Calculated properties

Within RPBE, B4 Co6 Hf1 Sc1 (010) (space group #47) is found to have a N adsorption energy (RPBE) of -1.20 eV.

As6 In5 La1 Sr2 (11-20) (space group #156) was studied in RPBE, where its N adsorption energy (RPBE) equals 0.27 eV.